First-principles data

r²SCAN run on sodium pentasulfide (Pnma) finished: VB1–VB2 splitting = 0.04 eV
r²SCAN+rVV10 run on CsPbAsCl6 (P312) finished: VB1–VB2 splitting = 0.13 eV
r²SCAN run on CaMoON2 (P1) finished: VB1–VB2 splitting = 0.10 eV
r²SCAN+rVV10 run on C14H11NO (P21) finished: VB1–VB2 splitting = 0.15 eV
r²SCAN+rVV10 run on Rb2CaBrCl3 (Immm) finished: VB1–VB2 splitting = 0.04 eV
r²SCAN run on phase III thallium(I) nitrate finished: VB1–VB2 splitting = 0.00 eV
r²SCAN run on magnesium sulfite (R-3) finished: VB1–VB2 splitting = 0.00 eV
r²SCAN run on Rb3Ac3ZrO8 (R-3m) finished: VB1–VB2 splitting = 0.00 eV
r²SCAN+rVV10 run on Cs2CeAg2Se4 (C2/m) finished: VB1–VB2 splitting = 0.24 eV
r²SCAN run on K2Cd2Ge2O7 (P-31m) finished: VB1–VB2 splitting = 0.12 eV
r²SCAN run on K3GeO3(NH2) (P-1) finished: VB1–VB2 splitting = 0.00 eV
r²SCAN+rVV10 run on Na2InSn2Cl7 (Imm2) finished: VB1–VB2 splitting = 0.16 eV
r²SCAN run on ScRhZn4 (F-43m) finished: VB1–VB2 splitting = 1.60 eV
r²SCAN run on Cu2CdO4 (I4_1/amd) finished: VB1–VB2 splitting = 0.00 eV
r²SCAN+rVV10 run on K2LiRhBr6 (P-3m1) finished: VB1–VB2 splitting = 0.00 eV
r²SCAN+rVV10 run on ZnZrCl6 (P-31c) finished: VB1–VB2 splitting = 0.00 eV
r²SCAN+rVV10 run on CaAgZnCl5 (C2/c) finished: VB1–VB2 splitting = 0.00 eV
r²SCAN run on orthorhombic scandium molybdate finished: VB1–VB2 splitting = 0.00 eV
r²SCAN run on Rb2GaB5O10·4H2O (C2221) finished: VB1–VB2 splitting = 0.00 eV
r²SCAN+rVV10 run on In2SnI2Cl2 (Immm) finished: VB1–VB2 splitting = 1.02 eV
r²SCAN+rVV10 run on CsCeS3 (C2/m) finished: VB1–VB2 splitting = 0.34 eV
r²SCAN+rVV10 run on Na2CaMgBi2 (Pmc2_1) finished: VB1–VB2 splitting = 0.10 eV
r²SCAN+rVV10 run on C7H14N2O4 (P-1) finished: VB1–VB2 splitting = 0.00 eV
r²SCAN run on Ca3MgO4 (P4/mmm) finished: VB1–VB2 splitting = 0.00 eV